{"formula": "Cd(0001) on La2SiO5(−101) (X1 oxyorthosilicate structure)", "xc": "r2SCAN+rVV10 with HSE06 band edges", "Ec − EF at the interface [eV]": 2.58}
{"formula": "TiNb4S8", "sg": "P63/mmc", "case": "(0001) surface, ending in Ti over 4 S", "xc": "r²SCAN", "work function φ [eV]": 2.17}
{"formula": "RuIn3", "sg": "P42/mnm", "xc": "HISS", "calculated electronic band gap [eV]": 0.59}
{"formula": "rosiaite (lead metaantimonate)", "case": "at 300 kelvin", "xc": "r²SCAN", "phononic part of the thermal conductivity for heat flow along the crystallographic a axis [W/mK]": 7.1, "b-direction phonon thermal conductivity kph [W/mK]": 7.1, "κL,c [W/mK]": 2.4}
{"formula": "hexagonal Zr4N3S", "sg": "#194", "xc": "r²SCAN", "450 nm reflectance [%]": 69, "550 nm reflectance [%]": 76, "633 nm reflectance [%]": 71, "650 nm reflectance [%]": 72}
{"formula": "monoclinic C12H10MgO5S (11-1) surface", "sg": "#15", "case": "H (out of CH3) termination above H, a half layer of H, C, O, CO, CH2 (out of CH3) and MgH3, from the bulk band edges", "xc": "r2SCAN+rVV10", "surface electron affinity χ [eV]": 1.74}
{"formula": "PdGeTe3", "sg": "C2/m", "xc": "r2SCAN+rVV10 shifted to the HSE06 gap", "long-wavelength index of refraction": 3.72, "high-frequency dielectric constant": 13.8, "index of refraction at 589 nm": 4.38, "birefringence in the long-wavelength limit": 0.390, "refractive-index anisotropy at 589 nm": 1.961, "E_onset (direct absorption, α = 1/μm) [eV]": 1.07}
{"formula": "SrZnSn3", "sg": "I4mm", "xc": "r²SCAN", "shear modulus G [GPa]": 9.1, "Young's modulus E [GPa]": 25.8, "Poisson's coefficient ν": 0.41, "mass density [g/cm³]": 6.09, "bulk modulus under hydrostatic loading [GPa]": 47.3, "universal anisotropic index": 6.3}
{"formula": "monoclinic Ni6CuZn2", "sg": "#12", "xc": "r²SCAN", "magnetic moment [μB per atom]": 0.21}
{"formula": "rhombohedral Mg3Zn4Te7", "sg": "#160", "xc": "HSE06", "cell volume per atom [Å³/atom]": 31.0}
{"formula": "Li3CdGa", "sg": "P21/m", "xc": "r²SCAN", "zz component of the Cd electric-field-gradient tensor in its principal axis system [×10²¹ V/m²]": -4.93, "EFG asymmetry parameter η at the Cd site": 0.54, "zz component of the Ga electric-field-gradient tensor in its principal axis system [×10²¹ V/m²]": 1.20, "EFG asymmetry parameter η at the Ga site": 0.05, "unsigned quadrupole coupling constant (QCC) of Ga [MHz]": 4.96, "highest NQR transition frequency for Ga [MHz]": 2.48}
{"formula": "hexagonal Ba4RhAuZn2", "sg": "#187", "xc": "r²SCAN", "superconducting Tc for a Coulomb pseudopotential of 0.10 [K]": 0.00, "superconducting Tc for a Coulomb pseudopotential of 0.16 [K]": 0.00}
{"formula": "Ni3AlSi2", "sg": "P-3m1", "xc": "r²SCAN", "real dielectric function ε1(633 nm)": -2.8, "Im(ε) at 633 nm": 21}
{"formula": "tetragonal zirconium monotelluride (ZrTe)", "sg": "#129", "xc": "r2SCAN+rVV10", "free-carrier plasma energy without interband screening [eV]": 2.41, "unscreened plasma energy (minimum over polarisation directions) [eV]": 1.52, "lowest plasmon energy ħω_pl [eV]": 18.23, "solar absorptance at zero transmittance [%]": 54, "visible light transmittance of a 10 nm film [%]": 33, "width of the hyperbolic region [eV]": 0.00}
{"formula": "triclinic C12H22N10O8", "sg": "#2", "xc": "r2SCAN+rVV10", "stiffness matrix element C44 [GPa]": 5.7, "stiffness matrix element C55 [GPa]": 8.6, "stiffness matrix element C66 [GPa]": 14.7, "stiffness matrix element C14 [GPa]": 0.5, "stiffness matrix element C15 [GPa]": 7.0, "stiffness matrix element C16 [GPa]": 4.6}
{"formula": "monoclinic Ba2Cd(BO3)2", "sg": "#12", "case": "start: r²SCAN", "xc": "GW (G₀W₀@r2SCAN)", "calculated electronic band gap [eV]": 5.88}
{"formula": "orthorhombic TiMoSi4", "sg": "#22", "xc": "PBEsol", "intrinsic resistivity at 300 K [micro-ohm cm]": 24.0}
{"formula": "orthorhombic Ni4SnAs3", "sg": "#44", "xc": "r²SCAN", "bulk elastic modulus [GPa]": 143}
{"formula": "C20H10N4O2", "sg": "P-1", "xc": "r2SCAN+rVV10", "energy above the convex hull [meV atom⁻¹]": 253, "cohesive energy (E_coh) [eV/atom]": 5.65, "mass density [g/cm³]": 1.60}
{"formula": "C11H13N5O6", "sg": "P-1", "xc": "r2SCAN+rVV10", "CBM effective mass [m0]": 7.70}
{"formula": "monoclinic silicon pyrophosphate", "xc": "r²SCAN", "mean atoms-in-molecules (AIM) charge on Si [e]": 3.40, "mean atoms-in-molecules (AIM) charge on P [e]": 3.94, "mean atoms-in-molecules (AIM) charge on O [e]": -1.61}
{"formula": "Mg2TeSe", "sg": "Cm", "case": "at 300 K", "xc": "r2SCAN+rVV10", "phonon frequency at which cumulative κ_lat reaches 50% of the total [cm^-1]": 38, "phonon frequency at which cumulative κ_lat reaches 90% of the total [cm^-1]": 84}
{"formula": "CsRb2Ge2Br7", "sg": "C2/m", "xc": "r2SCAN+rVV10", "n(Ge 4p) per atom summed over filled states": 1.7, "n(Br 4p) per atom summed over filled states": 5.5, "bromine 4p band centre (filled states only, valence band top at zero) [eV]": -3.07}
{"formula": "tetragonal AgMgAsO4", "sg": "#82", "case": "at 300 kelvin", "xc": "r²SCAN", "phononic part of the thermal conductivity for heat flow along the crystallographic a axis [W/mK]": 2.0, "b-direction phonon thermal conductivity kph [W/mK]": 2.0, "κL,c [W/mK]": 1.8}
{"formula": "BeAl2SiN4", "sg": "I-42m", "xc": "r²SCAN", "unsigned quadrupole coupling constant (QCC) of N [MHz]": 0.958, "highest NQR transition frequency for N [MHz]": 0.864}
{"formula": "TiS3", "sg": "P21/m", "case": "Al substituting for S (site 2 of 3), 1 in 24", "xc": "vdW-DF2", "remark": "doubtful: it includes the strain energy of another functional's geometry", "substitution energy E_sub [eV]": -0.01}
{"formula": "orthorhombic W2OsB2", "sg": "#58", "xc": "r²SCAN", "average interband ε₂ between 800 and 2500 nm": 59}
{"formula": "rhombohedral ordered LiHg0.5Zn0.5Cl3", "sg": "#146", "xc": "r²SCAN", "formation enthalpy [eV/atom]": -1.43}
{"formula": "trigonal ZnPuCl6", "sg": "#162", "xc": "r2SCAN+rVV10", "magnetic polarization J [T]": 0.22}
{"formula": "tetragonal LaScPd2", "sg": "#123", "xc": "PBEsol", "lowest optical-branch frequency at the BZ center (negative for an imaginary mode) [cm^-1]": 68.28}
{"formula": "tetragonal VCo3Pt12", "sg": "#123", "xc": "r²SCAN", "magnetic moment [μB per atom]": 0.66}
{"formula": "triclinic sodium orthogermanate (Na4GeO4)", "sg": "#2", "xc": "r²SCAN", "stiffness matrix element C11 [GPa]": 110, "stiffness matrix element C12 [GPa]": 35.3, "stiffness matrix element C13 [GPa]": 42.2, "stiffness matrix element C22 [GPa]": 110, "stiffness matrix element C23 [GPa]": 37.0, "stiffness matrix element C33 [GPa]": 100}